Calculated properties

| formula | symmetry | system | functional | intraband plasma energy ħω_p [eV] |
|---|---|---|---|---|
| CsPbSn4 | P6/mmm | - | r2SCAN+rVV10, from the optical spectrum | 5.70 |
| Pt4Zn3Ge5 | P-43m | - | r2SCAN, from the optical spectrum | 5.52 |
| AgTeSe | P-3m1 | wavelength: 633, thickness: 10 | PBEsol, from the optical spectrum | 5.56 |
| HfCuSi | Pnma | - | r2SCAN, from the optical spectrum | 3.34 |
| layered TiLiO2 | #166 | - | r2SCAN, from the optical spectrum | 2.74 |
| ThSbTe | #129 | - | r2SCAN, from the optical spectrum | 4.23 |
| Ga3Mg5 | #193 | - | r2SCAN, from the optical spectrum | 5.70 |
| TaSeS2 | P21/m | - | r2SCAN, from the optical spectrum | 5.07 |
| Ni2KTe2 | #139 | - | r2SCAN, from the optical spectrum | 2.59 |
| AgMg2Ca | #63 | wavelength: 350, thickness: 10 | PBEsol, from the optical spectrum | 4.91 |
| PdV2 | #129 | - | r2SCAN, from the optical spectrum | 3.74 |
| Sc4Se4S | I4/m | wavelength: 633, thickness: 200 | PBEsol, from the optical spectrum | 3.87 |
| In3Li | #139 | - | r2SCAN, from the optical spectrum | 8.19 |
| Bi2Zn2K | #139 | - | r2SCAN+rVV10, from the optical spectrum | 4.41 |
| ZrCd2Cl5 | #87 | - | r2SCAN+D4, from the optical spectrum | 2.21 |
| Li3F2 | #164 | wavelength: 633, thickness: 10 | PBE, from the optical spectrum | 3.58 |